formula  space group  method  result
Ti2CrMn5B2  P4/mbm  DFT-r2SCAN  energy above hull 72 meV/atom; cohesive energy 4.44 eV/atom; states at Fermi level 0.50 per eV per atom; unenhanced Sommerfeld coefficient 11.8 mJ/(mol K²); density 6.51 g/cm³
Au₄GaBi₂Sb  P2/m  DFT-r2SCAN  energy above hull 60 meV/atom; cohesive energy 2.97 eV/atom; states at Fermi level 0.40 per eV per atom; unenhanced Sommerfeld coefficient 7.60 mJ/(mol K²); density 12.53 g/cm³; formation energy with spin-orbit coupling 0.006 eV/atom
MnNiPtAl  I4̄m2  DFT-r2SCAN  energy above hull 6 meV/atom; cohesive energy 5.00 eV/atom; states at Fermi level 0.31 per eV per atom; unenhanced Sommerfeld coefficient 2.88 mJ/(mol K²); density 10.41 g/cm³; formation energy with spin-orbit coupling -0.705 eV/atom
HoCoIn₅  P4/mmm  DFT-r2SCAN  energy above hull 0.0 meV/atom; states at Fermi level 0.31 per eV per atom; unenhanced Sommerfeld coefficient 5.11 mJ/(mol K²); density 8.69 g/cm³
Rb₃CuF₇  P4/mbm  DFT-r2SCAN  energy above hull 7 meV/atom; cohesive energy 3.45 eV/atom; states at Fermi level 0.59 per eV per atom; unenhanced Sommerfeld coefficient 15.3 mJ/(mol K²); density 4.07 g/cm³
ScTaAl  P4/nmm  DFT-r2SCAN  energy above hull 95 meV/atom; cohesive energy 5.44 eV/atom; states at Fermi level 0.50 per eV per atom; unenhanced Sommerfeld coefficient 3.54 mJ/(mol K²); density 6.95 g/cm³; formation energy with spin-orbit coupling -0.242 eV/atom
Ca₃Rh₂Ag  P4/mmm  DFT-r2SCAN  energy above hull 64 meV/atom; cohesive energy 3.64 eV/atom; states at Fermi level 0.39 per eV per atom; unenhanced Sommerfeld coefficient 5.52 mJ/(mol K²); density 5.64 g/cm³
Ni₂PdSb₆  P3̄1m  DFT-r2SCAN  energy above hull 20 meV/atom; cohesive energy 3.41 eV/atom; states at Fermi level 0.36 per eV per atom; unenhanced Sommerfeld coefficient 7.56 mJ/(mol K²); density 7.96 g/cm³; formation energy with spin-orbit coupling -0.220 eV/atom